Simulation summary

SG4 gives tetragonal Mg2ScPt3 intermetallic [P4/mmm, tetragonal] a unit cell volume (Z = 1) of 96.16 Å³.

r2SCAN gives Na2Si2O5 [Pna21] a unit cell volume (36 atoms) of 465.5 Å³.